Au-Zn-In-Sn compound Au₄ZnIn₂Sn₃ (P3m1, no. 156) by r2SCAN → average Bader charge of Au -0.90 e, average Bader charge of Zn 0.46 e, average Bader charge of In 0.67 e, average Bader charge of Sn 0.60 e
YMg11Rh (C2/m) by r2SCAN → average Bader charge of Y 1.38 e, average Bader charge of Mg 0.86 e, average Bader charge of Rh -6.90 e